First-principles data

At the r2SCAN with HSE06 band edges level, a missing strontium atom in Ca1 F1 N1 Sr1 (R3m, rhombohedral) (growth conditions most conducive to defect formation) shows a formation energy with Fermi level at valence band top (charge +4) of -0.65 eV, a formation energy with Fermi level at valence band top (charge +3) of 0.20 eV, a formation energy with Fermi level at valence band top (charge +1) of 1.99 eV, a formation energy with Fermi level at valence band top (charge 0) of 3.89 eV, a formation energy with Fermi level at valence band top (charge -1) of 4.30 eV and a formation energy with Fermi level at valence band top (charge -2) of 5.48 eV.
According to r2SCAN+rVV10, monolayer BiOI supported on Mg(0001) has a unrelaxed work of separation of 0.252 J/m², a spacing of 3.52 Å, a work function of the contact of 3.90 eV and a change of vacuum level on adding the sheet of 0.308 eV.